When LuMn3B2 (space group P6/mmm, hexagonal) is calculated with phonons alone in PBEsol, with the spins held in order, at 300 K, the electron MFP for e-ph scattering ℓ_e-ph(300 K) is 5.7 nm and the electron-phonon resistivity ρ_e-ph at room temperature is 31.03 micro-ohm cm.